First-principles data

DFT-r2SCAN gives Zr2IrSi (space group Amm2) an imaginary dielectric function ε_2 (interband only) at 3 eV of 15 and an imaginary dielectric function ε_2 (interband only) at 5 eV of 11. r²SCAN+rVV10 gives AuTeSe (space group P3m1) an imaginary dielectric function ε_2 (interband only) at 0.5 eV of 156, an imaginary dielectric function ε_2 (interband only) at 0.75 eV of 66, an imaginary dielectric function ε_2 (interband only) at 1 eV of 65, an imaginary dielectric function ε_2 (interband only) at 1.25 eV of 47, an imaginary dielectric function ε_2 (interband only) at 1.5 eV of 23 and an imaginary dielectric function ε_2 (interband only) at 2 eV of 9.9. DFT-r2SCAN gives NbFe4Ni (space group F-43m) an imaginary dielectric function ε_2 (interband only) at 3 eV of 16 and an imaginary dielectric function ε_2 (interband only) at 5 eV of 9.0. DFT-r2SCAN gives Sc4Ru2In5 (space group P2/m) an imaginary dielectric function ε_2 (interband only) at 0.5 eV of 98, an imaginary dielectric function ε_2 (interband only) at 0.75 eV of 55, an imaginary dielectric function ε_2 (interband only) at 1 eV of 36, an imaginary dielectric function ε_2 (interband only) at 1.25 eV of 25, an imaginary dielectric function ε_2 (interband only) at 1.5 eV of 24 and an imaginary dielectric function ε_2 (interband only) at 2 eV of 17. DFT-r2SCAN gives La2Cu (space group I4/mmm) an imaginary dielectric function ε_2 (interband only) at 0.5 eV of 36, an imaginary dielectric function ε_2 (interband only) at 0.75 eV of 45, an imaginary dielectric function ε_2 (interband only) at 1 eV of 37, an imaginary dielectric function ε_2 (interband only) at 1.25 eV of 32, an imaginary dielectric function ε_2 (interband only) at 1.5 eV of 30 and an imaginary dielectric function ε_2 (interband only) at 2 eV of 20. DFT-r2SCAN predicts that SmCu2Sn2 (space group P4/nmm) has an imaginary dielectric function ε_2 (interband only) at 0.5 eV of 61, an imaginary dielectric function ε_2 (interband only) at 0.75 eV of 30, an imaginary dielectric function ε_2 (interband only) at 1 eV of 19, an imaginary dielectric function ε_2 (interband only) at 1.25 eV of 18, an imaginary dielectric function ε_2 (interband only) at 1.5 eV of 19 and an imaginary dielectric function ε_2 (interband only) at 2 eV of 22. DFT-r2SCAN gives La4Mg3In (space group R-3m) an imaginary dielectric function ε_2 (interband only) at 3 eV of 10 and an imaginary dielectric function ε_2 (interband only) at 5 eV of 4.2. DFT-r2SCAN predicts that LuAg6O8Cl (space group Fm-3m) has an imaginary dielectric function ε_2 (interband only) at 0.5 eV of 11, an imaginary dielectric function ε_2 (interband only) at 0.75 eV of 6.6, an imaginary dielectric function ε_2 (interband only) at 1 eV of 4.4, an imaginary dielectric function ε_2 (interband only) at 1.25 eV of 2.6, an imaginary dielectric function ε_2 (interband only) at 1.5 eV of 2.9 and an imaginary dielectric function ε_2 (interband only) at 2 eV of 6.1. DFT-r2SCAN gives ScMgRh (space group Pnma) an imaginary dielectric function ε_2 (interband only) at 0.5 eV of 51, an imaginary dielectric function ε_2 (interband only) at 0.75 eV of 41, an imaginary dielectric function ε_2 (interband only) at 1 eV of 42, an imaginary dielectric function ε_2 (interband only) at 1.25 eV of 36, an imaginary dielectric function ε_2 (interband only) at 1.5 eV of 27 and an imaginary dielectric function ε_2 (interband only) at 2 eV of 20. DFT-r2SCAN gives Ca3AgAu3 (space group Imm2) an imaginary dielectric function ε_2 (interband only) at 3 eV of 6.5 and an imaginary dielectric function ε_2 (interband only) at 5 eV of 4.5. DFT-r2SCAN predicts that PdPt2In4 (space group R-3m) has an imaginary dielectric function ε_2 (interband only) at 3 eV of 13 and an imaginary dielectric function ε_2 (interband only) at 5 eV of 4.9. DFT-r2SCAN predicts that HoAu2 (space group I4/mmm) has an imaginary dielectric function ε_2 (interband only) at 0.5 eV of 6.0, an imaginary dielectric function ε_2 (interband only) at 0.75 eV of 8.8, an imaginary dielectric function ε_2 (interband only) at 1 eV of 9.4, an imaginary dielectric function ε_2 (interband only) at 1.25 eV of 13, an imaginary dielectric function ε_2 (interband only) at 1.5 eV of 18 and an imaginary dielectric function ε_2 (interband only) at 2 eV of 23. DFT-r2SCAN gives BaGa2Al2 (space group I4/mmm) an imaginary dielectric function ε_2 (interband only) at 3 eV of 18 and an imaginary dielectric function ε_2 (interband only) at 5 eV of 5.4. DFT-r2SCAN predicts that PtCu2Zn (space group Pmmn) has an imaginary dielectric function ε_2 (interband only) at 3 eV of 9.1 and an imaginary dielectric function ε_2 (interband only) at 5 eV of 6.3. DFT-r2SCAN predicts that YPdAgIn (space group F-43m) has an imaginary dielectric function ε_2 (interband only) at 0.5 eV of 82, an imaginary dielectric function ε_2 (interband only) at 0.75 eV of 33, an imaginary dielectric function ε_2 (interband only) at 1 eV of 28, an imaginary dielectric function ε_2 (interband only) at 1.25 eV of 22, an imaginary dielectric function ε_2 (interband only) at 1.5 eV of 15 and an imaginary dielectric function ε_2 (interband only) at 2 eV of 7.4. DFT-r2SCAN gives Ti3W (space group P2_1/m) an imaginary dielectric function ε_2 (interband only) at 0.5 eV of 96, an imaginary dielectric function ε_2 (interband only) at 0.75 eV of 56, an imaginary dielectric function ε_2 (interband only) at 1 eV of 38, an imaginary dielectric function ε_2 (interband only) at 1.25 eV of 27, an imaginary dielectric function ε_2 (interband only) at 1.5 eV of 25 and an imaginary dielectric function ε_2 (interband only) at 2 eV of 20. DFT-r2SCAN predicts that Ta2NbFe3 (space group P4/mmm) has an imaginary dielectric function ε_2 (interband only) at 3 eV of 21 and an imaginary dielectric function ε_2 (interband only) at 5 eV of 14. DFT-r2SCAN gives LaRhZnIn3 (space group Pmma) an imaginary dielectric function ε_2 (interband only) at 0.5 eV of 22, an imaginary dielectric function ε_2 (interband only) at 0.75 eV of 19, an imaginary dielectric function ε_2 (interband only) at 1 eV of 16, an imaginary dielectric function ε_2 (interband only) at 1.25 eV of 27, an imaginary dielectric function ε_2 (interband only) at 1.5 eV of 32 and an imaginary dielectric function ε_2 (interband only) at 2 eV of 28. DFT-r2SCAN gives Nb4InGeC2 (space group P-6m2) an imaginary dielectric function ε_2 (interband only) at 3 eV of 17 and an imaginary dielectric function ε_2 (interband only) at 5 eV of 13. DFT-r2SCAN predicts that Ca4Hg3Cd (space group R-3m) has an imaginary dielectric function ε_2 (interband only) at 0.5 eV of 39, an imaginary dielectric function ε_2 (interband only) at 0.75 eV of 12, an imaginary dielectric function ε_2 (interband only) at 1 eV of 7.6, an imaginary dielectric function ε_2 (interband only) at 1.25 eV of 5.9, an imaginary dielectric function ε_2 (interband only) at 1.5 eV of 5.6 and an imaginary dielectric function ε_2 (interband only) at 2 eV of 6.4. DFT-r2SCAN gives Ba4SrZn5 (space group P4/mmm) an imaginary dielectric function ε_2 (interband only) at 3 eV of 3.2 and an imaginary dielectric function ε_2 (interband only) at 5 eV of 3.1. DFT-r2SCAN predicts that Sc2PtS (space group Cmcm) has an imaginary dielectric function ε_2 (interband only) at 3 eV of 9.6 and an imaginary dielectric function ε_2 (interband only) at 5 eV of 7.7. r²SCAN+rVV10 predicts that Cu2TeBr (space group P4mm) has an imaginary dielectric function ε_2 (interband only) at 3 eV of 1.5 and an imaginary dielectric function ε_2 (interband only) at 5 eV of 5.4. DFT-r2SCAN gives Ca2Hg (space group Pnma) an imaginary dielectric function ε_2 (interband only) at 3 eV of 2.3 and an imaginary dielectric function ε_2 (interband only) at 5 eV of 3.2.